First-principles data

PBE+rVV10L predicts that CuPt-ordered AlGaAs2 (R3m, rhombohedral) has a volume of the unit cell (hexagonal axes) of 280.8 Å³ and a number of formula units Z of 3.

LDA gives SiSSe (P2221, orthorhombic) a volume of the conventional unit cell of 130.0 Å³ and a number of atoms in the cell of 6.

GGA-PBEsol predicts that Bi2In7 (P-31m, trigonal) has a unit cell volume of 240.9 Å³ and a number of atoms in the cell of 9.

LDA predicts that FeInNAs (P3m1, trigonal) has a cell volume V (4 atoms) of 60.77 Å³.

GGA-PBE predicts that alpha-copper(I) thiocyanate has a cell volume V (32 atoms) of 537.3 Å³.

GGA-PBEsol predicts that VTa3Se10 (Cm, monoclinic) has a unit cell volume (Z = 2) of 787.4 Å³.

GGA-PBEsol predicts that B2 RuTa (Pm-3m, cubic) has a unit-cell volume of 30.94 Å³, a number of atoms in the cell of 2 and a volume per atom of 15.47 Å³.

PBE+D3(BJ) predicts that WMoTe4 (P-6m2) has a cell volume of 145.2 Å³ and a number of formula units Z of 1.

r²SCAN gives Sc2Sr2Si2O (I4/mmm, tetragonal) a unit cell volume of 315.1 Å³, a number of formula units Z of 2 and a volume per atom of 22.51 Å³.

SevenNet-0 (machine-learned potential) predicts that HfTiO4 (P-4m2) has a unit cell volume of 64.03 Å³ and a number of atoms in the cell of 6.

PET-OMat-S (machine-learned potential) predicts that PbPu3 (P4mm, tetragonal) has a conventional cell volume of 103.7 Å³ and a number of atoms in the cell of 4.

HSE gives CoSb2-type rhodium diphosphide a cell volume (Z = 4) of 176.9 Å³.

r²SCAN predicts that CrAg2Si (P4mm, tetragonal) has a cell volume of 1121 Å³ and a number of formula units Z of 19.

r2SCAN+U predicts that A-site-ordered perovskite Cr4Cu3LaO12 has a conventional cell volume of 392.4 Å³ and a number of atoms in the cell of 40.

GGA-PBEsol gives tetragonal calcium titanate a cell volume (Z = 4) of 221.1 Å³ and a volume per atom of 11.05 Å³.

PET-OMat-S (machine-learned potential) gives ZnZr4Hf (P4/mmm, tetragonal) a cell volume V (6 atoms) of 130.0 Å³.